Computed values

LaMgTe2 in Amm2 by r2SCAN+rVV10 -> E_hull 52 meV atom⁻¹, cohesive energy per atom 4.15 eV per atom, density of states at the Fermi level 0.12 per eV per atom, bare electronic specific heat coefficient γ 1.08 mJ/(mol K²), density 5.71 g/cm^3, SOC-corrected formation energy -1.378 eV per atom